{"compound": "potassium calcium tin oxide KCaSn2O6", "space_group": "Cmmm, no. 65", "method": "PBEsol", "unit cell volume (20 atoms) [Å³]": 264.3}
{"compound": "NbTeSe", "space_group": "P-3m1, no. 164", "method": "r²SCAN+rVV10", "unit cell volume (6 atoms) [Å³]": 151.2}
{"compound": "Mo3Ni", "space_group": "Pm-3m", "method": "PBE", "unit-cell volume (Z = 1) [Å³]": 57.97, "volume per atom [Å³]": 14.49}
{"compound": "Cr2O3(AsO4)", "space_group": "P2_1, no. 4", "method": "r²SCAN+U", "conventional cell volume (Z = 2) [Å³]": 292.6}
{"compound": "HgF (dimercury difluoride)", "space_group": "I4/mmm, no. 139", "method": "r²SCAN+rVV10", "unit cell volume [Å³]": 142.9, "number of atoms in the cell": 8, "volume per atom [Å³]": 17.86}
{"compound": "ordered InP0.75Sb0.25", "space_group": "I-42m, no. 121", "method": "PBEsol", "conventional cell volume (16 atoms) [Å³]": 438.1}
{"compound": "ruthenium molybdenum nitride RuMoN2", "space_group": "P4/mmm, no. 123", "method": "PBEsol", "unit-cell volume [Å³]": 39.15, "number of formula units Z": 1}
{"compound": "Y-Fe-Co compound Y2Fe3Co", "space_group": "P6_3/mmc, no. 194", "method": "PBE", "cell volume V [Å³]": 193.6, "number of atoms in the cell": 12}
{"compound": "Ca-La-Ir-Ga compound CaLaIrGa", "space_group": "Amm2, no. 38", "method": "r²SCAN", "volume of the unit cell (8 atoms) [Å³]": 199.0}
{"compound": "SrAlSi5O2N7", "space_group": "P1", "method": "r²SCAN", "volume of the unit cell (16 atoms) [Å³]": 195.4}
{"compound": "cubic perovskite potassium tin triiodide", "space_group": "Pm-3m, no. 221", "method": "WC", "volume of the conventional unit cell (Z = 1) [Å³]": 235.9}
{"compound": "Ba3Pd2Zn4", "space_group": "C2/m", "method": "LDA", "volume of the unit cell [Å³]": 446.0, "number of formula units Z": 2}
{"compound": "indium gallium sulfide InGaS3", "space_group": "R3c, no. 161", "method": "PBE", "unit cell volume (hexagonal axes, 30 atoms) [Å³]": 623.9, "volume per atom [Å³]": 20.80}
{"compound": "molybdenum iron boride MoFeB2", "space_group": "Pnma, no. 62", "method": "r²SCAN", "unit cell volume (Z = 4) [Å³]": 148.6, "volume per atom [Å³]": 9.290}
{"compound": "NiGaGe", "space_group": "P4/nmm", "method": "PET-OMat-S (machine-learned potential)", "volume of the unit cell (6 atoms) [Å³]": 89.65}
{"compound": "VSi5C6", "space_group": "P3m1, no. 156", "method": "PBE", "conventional cell volume (Z = 1) [Å³]": 128.3}
{"compound": "BaSc2TiO6", "space_group": "R32", "method": "PBE", "conventional cell volume (hexagonal axes) [Å³]": 406.5, "number of atoms in the cell": 30, "volume per atom [Å³]": 13.55}
{"compound": "SmTe", "space_group": "Fm-3m", "method": "PBE", "volume of the conventional unit cell (Z = 4) [Å³]": 247.6, "volume per atom [Å³]": 30.95}
{"compound": "nickel tin nitride Ni3SnN", "space_group": "Pm-3m, no. 221", "method": "HSE06", "unit-cell volume [Å³]": 57.23, "number of atoms in the cell": 5, "volume per atom [Å³]": 11.45}
{"compound": "CsCuTc2O8", "space_group": "P-3", "method": "r²SCAN", "unit cell volume (12 atoms) [Å³]": 211.3}
{"compound": "calcium scandium silicide CaSc2Si2", "space_group": "Cmce, no. 64", "method": "r²SCAN", "unit-cell volume (80 atoms) [Å³]": 1733}
{"compound": "barium cobalt phosphide BaCo5P3", "space_group": "Cmcm, no. 63", "method": "r²SCAN", "conventional cell volume (Z = 4) [Å³]": 491.4}
{"compound": "BeP2 (beryllium diphosphide)", "space_group": "P2_1/c, no. 14", "method": "SevenNet-l3i5+D3(BJ) (machine-learned potential)", "cell volume V (24 atoms) [Å³]": 374.8}
{"compound": "TaSnS2Te2", "space_group": "P-6m2, no. 187", "method": "PBE+D3(BJ)", "conventional cell volume [Å³]": 139.6, "number of formula units Z": 1, "volume per atom [Å³]": 23.26}
{"compound": "cesium copper nickel arsenide Cs4Cu3NiAs4", "space_group": "P1, no. 1", "method": "PBEsol", "unit cell volume [Å³]": 356.0, "number of formula units Z": 1, "volume per atom [Å³]": 29.67}
{"compound": "Ta-Ag-Pt-Pd compound TaAgPtPd", "space_group": "I-4m2, no. 119", "method": "r²SCAN", "unit cell volume [Å³]": 126.6, "number of atoms in the cell": 8}
{"compound": "Li-Cu-Al compound Li3Cu4Al2", "space_group": "P-3m1, no. 164", "method": "r²SCAN", "cell volume [Å³]": 114.4, "number of formula units Z": 1}
{"compound": "LiSrTeI", "space_group": "R-3m, no. 166", "method": "r²SCAN+rVV10", "volume of the conventional unit cell (hexagonal axes, Z = 6) [Å³]": 832.6}
{"compound": "LaSc8Mg23", "space_group": "P4/mmm", "method": "r²SCAN", "cell volume [Å³]": 745.0, "number of formula units Z": 1}
{"compound": "MnSnNBi", "space_group": "P3m1, no. 156", "method": "MACE-MPA-0 (machine-learned potential)", "remark": "not the ground state; doubtful: it relaxed to a cell whose proportions differ from the given one's by over 8%", "cell volume V (Z = 1) [Å³]": 86.73}
{"compound": "Sr-Rh compound SrRh2", "space_group": "Fd-3m, no. 227", "method": "r²SCAN", "unit cell volume (Z = 8) [Å³]": 455.3}
{"compound": "BaTe2 (barium ditelluride)", "space_group": "I4/mcm, no. 140", "method": "r²SCAN", "unit cell volume [Å³]": 474.5, "number of atoms in the cell": 12, "volume per atom [Å³]": 39.54}